Calculated properties

| crystal | space group | case | theory | remark | resistivity at 600 K by DMFT [μΩ cm] |
|---|---|---|---|---|---|
| BeNiFe14V4Ti4Si8 | F-43m | double counting: fixed, bands: r2scan, kelvin: 600 | r2SCAN+DMFT at 600 K with a fixed double counting, paramagnetic, with an assumed rate for phonons | with mostly assumed scattering | 302 |